{"formula": "orthorhombic GaSCl", "sg": "Pmn2_1", "case": "temp. 300 K", "xc": "r2SCAN+rVV10", "lattice component of thermal conductivity (κl) [W/(m·K)]": 3.3, "isotopically pure lattice thermal conductivity [W/(m·K)]": 3.4, "lattice thermal conductivity at a grain size of 100 nm [W/(m·K)]": 2.7, "lattice thermal diffusivity (D_lat) [mm²/s]": 2.1, "CV per unit volume [MJ/(m³ K)]": 1.59, "heat-capacity-weighted anharmonic phonon linewidth as a percentage of frequency": 1.5}
{"formula": "orthorhombic AgInGa6", "sg": "Pmm2", "xc": "r²SCAN", "first-neighbor distance r(Ga–Ga) [Å]": 2.69, "nearest-neighbour bond length d(Ag–Ga) [Å]": 2.76, "nearest-neighbour bond length d(In–Ga) [Å]": 2.88}
{"formula": "trigonal YMg2Bi2", "sg": "P-3m1", "xc": "r2SCAN+rVV10", "avg. Bader charge (Y) [e]": 1.56, "avg. Bader charge (Mg) [e]": 1.52, "avg. Bader charge (Bi) [e]": -2.30}
{"formula": "K2IrOs3O12", "sg": "C2", "xc": "r²SCAN", "average Bader volume of K [Å3]": 23.2, "average Bader volume of Ir [Å3]": 11.7, "average Bader volume of Os [Å3]": 10.0, "average Bader volume of O [Å3]": 13.9}
{"formula": "Fm-3m HoN(100) on F-43m GaAs(100), fit 2", "xc": "r2SCAN+rVV10", "work of interfacial separation [J/m2]": 1.24, "shortest interfacial contact distance [Å]": 1.94, "interface dipole barrier [eV]": -1.61}
{"formula": "tetragonal AgCuIn2S4", "sg": "I-42m", "case": "holes", "xc": "HSE06 + spin-orbit coupling", "peak relaxation-time-normalized power factor at room temperature with S at least 100 μV K⁻¹ in absolute value [×10¹⁰ W/(m K² s)]": 13}
{"formula": "hexagonal YMn6Sn6", "sg": "P6/mmm", "xc": "r²SCAN", "saturation magnetisation μ_0M_s [T]": 0.95, "electron spin polarisation at εF [%]": -39}
{"formula": "monoclinic Ti2Pt", "sg": "C2/m", "xc": "HSE", "density of states within about 0.4 eV of the Fermi energy [states/eV per atom]": 0.442}
{"formula": "rhombohedral AuSbSe2", "sg": "R-3m", "xc": "GGA-PBEsol", "wavenumber of the lowest-lying optical phonon at the Brillouin zone centre (negative if imaginary) [cm^-1]": 78.31}
{"formula": "orthorhombic CsIO3", "sg": "Pmn2_1", "xc": "r²SCAN", "density of states effective mass for electrons [m₀]": 0.70, "CB effective density of states at room temperature [cm⁻³]": 1.5e+19, "energy separation to the next conduction band [eV]": 0.31, "mh* [m₀]": 1.1, "effective hole mass for density of states calculations [m₀]": 1.0, "effective DOS Nv (T = 300 K) [cm⁻³]": 2.7e+19}
{"formula": "monoclinic SbOF", "sg": "P2_1/c", "xc": "r2SCAN+rVV10 shifted to the HSE06 gap", "direct absorption onset at α = 1 μm⁻¹ [eV]": 4.53, "computed absorption threshold measured from the band-gap energy [eV]": 0.13, "direct absorption onset at α = 10 μm⁻¹ [eV]": 4.72, "direct-transition absorption coefficient α(589 nm) [per μm]": 0.00, "photovoltaic efficiency limit of a 0.5 μm film from direct optical transitions [%]": 0.0}
{"formula": "Co2Fe0.75Zr0.25Al", "sg": "Fm-3m", "case": "random alloy", "xc": "r²SCAN", "ΔH_mix [meV per atom]": 45.1, "mixing enthalpy interaction parameter [eV per shared site]": 0.961, "total spin moment per atom [μ_B/atom]": 1.00, "D_calc [g/cm3]": 7.27, "excess volume relative to Vegard's law [%]": 0.0}